First-principles data

Compound & Space group & Method & Result \\
\hline
Rb₂KZrSeClF₄ & I4mm & r²SCAN & cell volume V (20 atoms) 505.6 Å³; volume per atom 25.28 Å³ \\
Ta₂Nb & I4/mmm & PBEsol & cell volume V 105.6 Å³; number of formula units Z 2; volume per atom 17.59 Å³ \\
TiMo₂SiC₄ & P3m1 & r²SCAN & cell volume V (8 atoms) 96.98 Å³ \\
MgAg₃ & I4/mmm & r²SCAN & cell volume V (8 atoms) 139.4 Å³ \\
Ta₂WNbP₄ & P6̄m2 & r²SCAN & cell volume V (8 atoms) 123.8 Å³ \\
Ta₃MoSi₂ & Cmmm & PBEsol & cell volume V 186.9 Å³; number of formula units Z 2 \\
Y₆NbSe₁₂ & R3̄ & PBEsol & cell volume V (hexagonal axes) 1464 Å³; number of formula units Z 3 \\
BaPd₂P₄ & I4/mmm & r²SCAN & cell volume V (Z = 2) 279.3 Å³ \\
Al₂CO & P4̄m2 & HSE06 & cell volume V (Z = 1) 44.19 Å³ \\
CaGeTe₂ & R3̄m & r²SCAN & cell volume V (hexagonal axes, Z = 3) 359.8 Å³; volume per atom 29.99 Å³ \\
rocksalt BaS & - & revTPSS & cell volume V 264.2 Å³; number of atoms in the cell 8 \\
ordered GaSn₀.₅Ge₀.₅S₃ & Fdd2 & PBE & cell volume V (160 atoms) 4062 Å³ \\
MgTe & R3m & vdW-DF3-opt1 & cell volume V (hexagonal axes, Z = 9) 601.5 Å³ \\
NiSi9 & P-3 & r²SCAN & cell volume V (Z = 2) 372.4 Å³; volume per atom 18.62 Å³ \\
TiSi₂O₆ & C2 & rigid-ion Morse (force field) & cell volume V 258.4 Å³; number of atoms in the cell 18 \\
NbIrCo₂ & Amm2 & r²SCAN & cell volume V (Z = 4) 207.1 Å³ \\
Cu₂ZnSi₂ & C2/m & HSEsol & cell volume V (10 atoms) 144.2 Å³ \\
BiCu3O4 & P-1 & r2SCAN+rVV10 & cell volume V 420.2 Å³; number of formula units Z 4; volume per atom 13.13 Å³ \\
TiSiC₂ & P6₃mc & PET-OMAD-S (machine-learned potential) & cell volume V (8 atoms) 93.08 Å³ \\
TlVO₃ & Pbcm & r²SCAN & cell volume V (Z = 4) 333.2 Å³ \\
ordered Si₀.₅Ge₀.₅ & I2₁2₁2₁ & GFN1-xTB (tight binding) & cell volume V 369.6 Å³; number of atoms in the cell 16; volume per atom 23.10 Å³ \\
CaYAsS & R3m & HSE06 & cell volume V (hexagonal axes) 290.7 Å³; number of formula units Z 3; volume per atom 24.23 Å³ \\
CsLuS2 & P63/mmc & r²SCAN & cell volume V 222.1 Å³; number of atoms in the cell 8 \\
CaSr3Pd & I4mm & r2SCAN+SOC & cell volume V 439.6 Å³; number of formula units Z 2; volume per atom 43.96 Å³ \\